First-principles data

MACE-MPA-0 (machine-learned potential) gives La2FeZnO6 (R-3) a cell volume (hexagonal axes, Z = 3) of 370.4 Å³.